Computed values

## potassium pentachlorooxomolybdate(V) [I4mm]
r2SCAN+U+rVV10 results
total spin moment: 0.00 μB per formula unit

## Ti2GaB [P63/mmc]
DFT (PBEsol) results
net moment: 0.00 μB/formula unit

## Ti3SnO [Pm-3m]
DFT (r2SCAN) results
magnetic moment: 3.4 μB/formula unit

## NiFe [C2/m]
DFT-LDA results
magnetic moment: 3.25 μB per formula unit

## Mg3BiN [P63/mmc]
DFT (r2SCAN) results
magnetic moment: 0.00 μB/formula unit

## Cr2IrSe5 [Pm]
r2SCAN+rVV10 results
remark: the magnetic order is undecided
magnetic moment: 0.00 μB per formula unit

## Ti2Zn3Si [Fmmm]
DFT (PBEsol) results
net moment: 0.00 μB/formula unit

## Rb2VCl4F [P4/mmm]
r2SCAN+U+rVV10 results
magnetic moment per formula unit: 0.00 μB

## BiCuVO6 [P1]
r2SCAN+rVV10 results
total spin moment: 0.00 μB/formula unit

## SrPbS2 [P4/mmm]
vdW-DF-cx results
total spin moment per formula unit: 0.00 μB

## Cd3RhCrO6 [R-3c]
PBE+U results
magnetic moment: 0.00 μB per formula unit

## W2VSnS8 [Imm2]
r2SCAN+rVV10 results
remark: another spin order may be lower
total magnetic moment: 1.26 μB per formula unit

## delafossite SmCuO2
DFT (r2SCAN) results
remark: 4f moments left out
net magnetic moment: 0.00 μB/formula unit

## LaFe2Si [C2/m]
DFT (r2SCAN) results
remark: another spin order may be lower
total magnetic moment: 3.47 μB/formula unit

## PbErBiO4 [P42/m]
DFT (r2SCAN) results
remark: 4f moments left out
total spin moment: 0.00 μB/formula unit

## CoNi3Al2 [P-3m1]
DFT (r2SCAN) results
magnetic moment: 0.00 μB per formula unit